| formula | symmetry | functional | result |
|---|---|---|---|
| Bi₂In₃Sb₄S₁₂Cl₃ | No. 12 | r²SCAN+rVV10 | unit cell volume (Z = 2) 1100 Å³ |
| AgNbO3 | Pm-3m | HSE06 | unit cell volume (Z = 1) 61.65 Å³ |
| GeSiO₄ | No. 20 | PBE | unit cell volume 367.2 Å³; number of formula units Z 4 |
| Cr₂Ti₂O₇ | No. 12 | r²SCAN+U | unit cell volume 266.2 Å³; number of atoms in the cell 22 |
| PtBi₂ | No. 225 | PBEsol | unit cell volume 309.4 Å³; number of formula units Z 4 |
| RbMgCl₃ | No. 221 | r²SCAN+rVV10 | unit cell volume (Z = 1) 122.9 Å³ |
| RbYCo₂O₅ | No. 123 | r²SCAN+U+rVV10 | unit cell volume (Z = 1) 110.9 Å³ |
| C₂₀H₁₇O₂P | No. 9 | r²SCAN+rVV10 | unit cell volume (160 atoms) 1566 Å³ |
| TiTa | No. 123 | r2SCAN | unit cell volume (Z = 4) 140.5 Å³ |
| pyrite-type PdAs₂ | - | r2SCAN | unit cell volume (12 atoms) 219.2 Å³; volume per atom 18.27 Å³ |
| In2Ga2P3As | Fmm2 | MACE-MPA-0 (machine-learned potential) | unit cell volume (32 atoms) 780.7 Å³; volume per atom 24.40 Å³ |
| C₁₆H₁₂Cl₂N₄Zn | No. 2 | r²SCAN+rVV10 | unit cell volume 762.3 Å³; number of formula units Z 2 |
| Hf₃Si₂ | No. 127 | r²SCAN+rVV10 | unit cell volume (10 atoms) 177.9 Å³ |
| BaSrCu₂O₈ | No. 1 | PBEsol | unit cell volume 163.5 Å³; number of formula units Z 1 |
| K3Mo10O30 | C2/m | PBEsol | unit cell volume 1226 Å³; number of formula units Z 2 |
| Fe₆NiRh₄Ga | No. 10 | r2SCAN | unit cell volume 154.8 Å³; number of atoms in the cell 12 |
| Sr₄Ca₄Ti₃Ge₅O₂₄ | No. 88 | r2SCAN | unit cell volume 2094 Å³; number of atoms in the cell 160 |
| Mg₂LaNbO₆ | No. 146 | SevenNet-0 (machine-learned potential) | unit cell volume (hexagonal axes, Z = 3) 375.5 Å³ |
| NdScGe | No. 139 | r2SCAN | unit cell volume 299.3 Å³; number of atoms in the cell 12; volume per atom 24.94 Å³ |
| AlIn₅As₆ | No. 8 | PET-OMAD-S (machine-learned potential) | unit cell volume (Z = 2) 654.6 Å³; volume per atom 27.28 Å³ |
| Sc₂MnIr₂Sn | No. 164 | HSE06 | unit cell volume (6 atoms) 103.8 Å³ |
| Mg2HgZnSeTe3 | Amm2 | HSE06 | unit cell volume 993.4 Å³; number of formula units Z 4; volume per atom 31.04 Å³ |
| HfZrSiGeO8 | P2 | SevenNet-0 (machine-learned potential) | unit cell volume 147.8 Å³; number of formula units Z 1; volume per atom 12.32 Å³ |
| ilmenite MgTiO₃ | - | r2SCAN | unit cell volume (hexagonal axes, 30 atoms) 308.4 Å³ |
| Pb4Se2STe | Pm | PBEsol | unit cell volume 282.6 Å³; number of atoms in the cell 8 |
| Cu₃Te₂Se | No. 25 | r²SCAN+rVV10 | unit cell volume (12 atoms) 256.1 Å³ |
| SrAuAs | No. 187 | PET-OMAD-S (machine-learned potential) | unit cell volume 73.00 Å³; number of atoms in the cell 3 |
| InBr₃ | No. 12 | r²SCAN+D3(BJ) | unit cell volume (16 atoms) 500.7 Å³; volume per atom 31.29 Å³ |
| ZrTiS₄ | No. 65 | MACE-MPA-0 (machine-learned potential) | unit cell volume 256.5 Å³; number of atoms in the cell 12 |
| InAl4N5 | Pna21 | HSE06 | unit cell volume 449.2 Å³; number of formula units Z 4 |
| VGaSb | P3112 | PET-OMat-S (machine-learned potential) | unit cell volume 155.1 Å³; number of formula units Z 3 |
| Na₂AgAl₃O₆ | No. 15 | PBEsol | unit cell volume 473.8 Å³; number of formula units Z 4 |